r2SCAN+U gives MoO$_{6}$Sr$_{2}$Ta (P2$_{1}$/c) an EFG V$_{zz}$ (Sr) of -3.86 ×10²¹ V/m², an asymmetry parameter η of the Sr EFG tensor of 0.85, a size of the Sr NMR quadrupolar coupling C$_{Q}$ of 28.5 MHz, a frequency of the uppermost Sr NQR line of 4.45 MHz, an EFG V$_{zz}$ (Ta) of 1.55 ×10²¹ V/m² and an asymmetry parameter η of the Ta EFG tensor of 0.66.
r2SCAN predicts that CuGaLa (C2/m) has an EFG V$_{zz}$ (La) of 6.52 ×10²¹ V/m², an asymmetry parameter η of the La EFG tensor of 0.18, a size of the La NMR quadrupolar coupling C$_{Q}$ of 32.5 MHz, a frequency of the uppermost La NQR line of 6.94 MHz, an EFG V$_{zz}$ (Cu) of 4.86 ×10²¹ V/m² and an asymmetry parameter η of the Cu EFG tensor of 0.24.
r2SCAN+rVV10 gives SeTeTl$_{4}$ (P2$_{1}$/m) an EFG V$_{zz}$ (Te) of 9.91 ×10²¹ V/m², an asymmetry parameter η of the Te EFG tensor of 0.53, an EFG V$_{zz}$ (Se) of 5.75 ×10²¹ V/m² and an asymmetry parameter η of the Se EFG tensor of 0.11.
r2SCAN+rVV10 gives Br$_{8}$I$_{2}$KU (P$\bar{1}$) an EFG V$_{zz}$ (K) of -0.93 ×10²¹ V/m², an asymmetry parameter η of the K EFG tensor of 0.81, a size of the K NMR quadrupolar coupling C$_{Q}$ of 1.36 MHz, a frequency of the uppermost K NQR line of 0.750 MHz, an EFG V$_{zz}$ (I) of 169 ×10²¹ V/m² and an asymmetry parameter η of the I EFG tensor of 0.01.
r2SCAN+rVV10 gives Br$_{6}$GdKNa$_{2}$ (R3) an EFG V$_{zz}$ (K) of 0.94 ×10²¹ V/m², an asymmetry parameter η of the K EFG tensor of 0.00, a size of the K NMR quadrupolar coupling C$_{Q}$ of 1.37 MHz, a frequency of the uppermost K NQR line of 0.687 MHz, an EFG V$_{zz}$ (Gd) of -0.55 ×10²¹ V/m² and an asymmetry parameter η of the Gd EFG tensor of 0.00.
r2SCAN+rVV10 predicts that C$_{11}$H$_{11}$NOS$_{2}$ (P$\bar{1}$) has an EFG V$_{zz}$ (O) of 17.3 ×10²¹ V/m², an asymmetry parameter η of the O EFG tensor of 0.71, a size of the O NMR quadrupolar coupling C$_{Q}$ of 10.7 MHz, a frequency of the uppermost O NQR line of 2.98 MHz, an EFG V$_{zz}$ (N) of -4.63 ×10²¹ V/m² and an asymmetry parameter η of the N EFG tensor of 0.54.
r2SCAN+U+rVV10 predicts that AuF$_{6}$Ti (P$\bar{1}$) has an EFG V$_{zz}$ (Ti) of -7.71 ×10²¹ V/m², an asymmetry parameter η of the Ti EFG tensor of 0.05, a size of the Ti NMR quadrupolar coupling C$_{Q}$ of 46.0 MHz and a frequency of the uppermost Ti NQR line of 9.86 MHz.
r2SCAN gives Mg$_{11}$RhSr (C2/m) an EFG V$_{zz}$ (Sr) of -1.85 ×10²¹ V/m², an asymmetry parameter η of the Sr EFG tensor of 0.96, a size of the Sr NMR quadrupolar coupling C$_{Q}$ of 13.6 MHz, a frequency of the uppermost Sr NQR line of 2.09 MHz, an EFG V$_{zz}$ (Rh) of -1.46 ×10²¹ V/m² and an asymmetry parameter η of the Rh EFG tensor of 0.19.
r2SCAN predicts that Mg3Ag2Al7 (R-3m) has an EFG V$_{zz}$ (Ag) of -4.00 ×10²¹ V/m² and an asymmetry parameter η of the Ag EFG tensor of 0.00.
r2SCAN gives Ca$_{2}$Ga$_{3}$SiZn$_{4}$ (P$\bar{4}$m2) an EFG V$_{zz}$ (Ca) of 1.19 ×10²¹ V/m², an asymmetry parameter η of the Ca EFG tensor of 0.35, a size of the Ca NMR quadrupolar coupling C$_{Q}$ of 1.17 MHz, a frequency of the uppermost Ca NQR line of 0.248 MHz, an EFG V$_{zz}$ (Si) of -3.21 ×10²¹ V/m² and an asymmetry parameter η of the Si EFG tensor of 0.00.
r2SCAN gives AlGeMg (Pnma) an EFG V$_{zz}$ (Mg) of -0.57 ×10²¹ V/m², an asymmetry parameter η of the Mg EFG tensor of 0.55, a size of the Mg NMR quadrupolar coupling C$_{Q}$ of 2.72 MHz, a frequency of the uppermost Mg NQR line of 0.775 MHz, an EFG V$_{zz}$ (Al) of 0.49 ×10²¹ V/m² and an asymmetry parameter η of the Al EFG tensor of 0.04.
r2SCAN gives La$_{5}$Pb$_{3}$S (P6$_{3}$/mcm) an EFG V$_{zz}$ (Pb) of 23.3 ×10²¹ V/m², an asymmetry parameter η of the Pb EFG tensor of 0.18, an EFG V$_{zz}$ (S) of -0.70 ×10²¹ V/m², an asymmetry parameter η of the S EFG tensor of 0.00, a size of the S NMR quadrupolar coupling C$_{Q}$ of 1.17 MHz and a frequency of the uppermost S NQR line of 0.584 MHz.
r2SCAN predicts that P$_{2}$SSc$_{6}$ (P2$_{1}$/c) has an EFG V$_{zz}$ (P) of 2.16 ×10²¹ V/m², an asymmetry parameter η of the P EFG tensor of 0.77, an EFG V$_{zz}$ (S) of -1.96 ×10²¹ V/m², an asymmetry parameter η of the S EFG tensor of 0.95, a size of the S NMR quadrupolar coupling C$_{Q}$ of 3.30 MHz and a frequency of the uppermost S NQR line of 1.88 MHz.
r2SCAN gives Au$_{14}$CuPt (Amm2) an EFG V$_{zz}$ (Cu) of -1.07 ×10²¹ V/m², an asymmetry parameter η of the Cu EFG tensor of 0.18, a size of the Cu NMR quadrupolar coupling C$_{Q}$ of 5.71 MHz and a frequency of the uppermost Cu NQR line of 2.87 MHz.
r2SCAN predicts that Sr2NiCu3Ge4 (P-4m2) has an EFG V$_{zz}$ (Sr) of 1.22 ×10²¹ V/m², an asymmetry parameter η of the Sr EFG tensor of 0.44, a size of the Sr NMR quadrupolar coupling C$_{Q}$ of 9.03 MHz, a frequency of the uppermost Sr NQR line of 1.48 MHz, an EFG V$_{zz}$ (Ni) of 0.23 ×10²¹ V/m² and an asymmetry parameter η of the Ni EFG tensor of 0.00.
r2SCAN+rVV10 gives AgInSSe (Cc) an EFG V$_{zz}$ (Se) of -16.8 ×10²¹ V/m², an asymmetry parameter η of the Se EFG tensor of 0.63, an EFG V$_{zz}$ (S) of -6.61 ×10²¹ V/m², an asymmetry parameter η of the S EFG tensor of 0.81, a size of the S NMR quadrupolar coupling C$_{Q}$ of 11.1 MHz and a frequency of the uppermost S NQR line of 6.12 MHz.